crystal; symmetry; method; result
SnGePb; P3m1; vdW-DF3-opt2; volume of the unit cell (Z = 4) 400.7 Å³
Si-XII; -; PBE; "volume of the unit cell (hexagonal axes) 438.8 Å³; number of atoms in the cell 24"